- Zr3N (P6322): DFT-r2SCAN D_calc 6.52 g/cc, decomposition energy ΔE_d (compound minus competing phases) -4 meV per atom, cohesive energy 6.50 eV/atom, electronic density of states at the Fermi level N(E_F) 0.39 per eV per atom
- AuF3 (I4/mcm): r2SCAN+rVV10 D_calc 5.83 g/cc, decomposition energy ΔE_d (compound minus competing phases) 134 meV per atom, cohesive energy 2.64 eV/atom, electronic density of states at the Fermi level N(E_F) 0.14 per eV per atom [observed: AuF3 (hexagonal, P6122): density = 6.75 g/cm³ (298 K)]
- LiRhH3 (Pm-3m): DFT-r2SCAN D_calc 4.78 g/cc, decomposition energy ΔE_d (compound minus competing phases) -53 meV per atom, cohesive energy 3.17 eV/atom, electronic density of states at the Fermi level N(E_F) 0.12 per eV per atom
- Lu2Ir3Ge (P6_3/mmc): DFT-r2SCAN D_calc 16.10 g/cc, cohesive energy 6.58 eV/atom, electronic density of states at the Fermi level N(E_F) 0.492 per eV per atom
- LiMnFeF6 (R3): r2SCAN+U D_calc 3.55 g/cc, decomposition energy ΔE_d (compound minus competing phases) 27 meV per atom
- KPO2F2 (potassium difluorophosphate) (I4_1): r2SCAN+rVV10 D_calc 2.63 g/cc, cohesive energy 4.70 eV/atom
- LiCo2CrO4 (P-1): r2SCAN+U D_calc 5.41 g/cc, decomposition energy ΔE_d (compound minus competing phases) 36 meV per atom
- YB2Br (I4/mmm): DFT-PBE D_calc 4.11 g/cc, cohesive energy 5.35 eV/atom, electronic density of states at the Fermi level N(E_F) 0.14 per eV per atom